Gd3PbC in Pm-3m by r²SCAN -> unit-cell volume 122.6 Å³, number of formula units Z 1
HgK₄P₂ in #166 by vdW-DF-cx -> volume of the unit cell (hexagonal axes) 716.2 Å³, number of atoms in the cell 21